MoAs₁₄O₂₄ (No. 1) by G₀W₀@r²SCAN → G₀W₀ onset energy for fast impact ionization by hot electrons 9.34 eV, calculated Eg (G0W0, as used in the ionization rates) 6.10 eV, G0W0 onset energy for rapid impact ionization by hot holes 9.2 eV, hot-electron lifetime 15 eV above the conduction band edge (G0W0) 1.40 fs
InAsSe (No. 62) by G₀W₀@r²SCAN → G₀W₀ onset energy for fast impact ionization by hot electrons 5.13 eV, calculated Eg (G0W0, as used in the ionization rates) 1.44 eV, G0W0 onset energy for rapid impact ionization by hot holes 4.2 eV, hot-electron lifetime 15 eV above the conduction band edge (G0W0) 0.51 fs